crystal, symmetry, theory, result
ZrCu3Zn, P21/m, r2SCAN, Cu–Cu nearest-neighbor distance 2.40 Å; minimum copper–zinc bond distance d_min 2.45 Å; minimum zirconium–copper bond distance d_min 2.71 Å
Sr2Pd4Ga3, Cmce, r2SCAN, minimum palladium–gallium bond distance d_min 2.56 Å; minimum strontium–palladium bond distance d_min 3.03 Å
V2CuAl3, P63/mmc, r2SCAN, minimum copper–aluminum bond distance d_min 2.44 Å; V–V nearest-neighbor distance 2.77 Å
C10H10N4O2, C2/c, r2SCAN+rVV10, minimum carbon–hydrogen bond distance d_min 1.08 Å; minimum carbon–oxygen bond distance d_min 1.21 Å; minimum carbon–nitrogen bond distance d_min 1.32 Å